Simulation summary

Q: What does r²SCAN give for Li2UBr6 (No. 12)?
A: The magnetic moment per formula unit is 2.00 μB.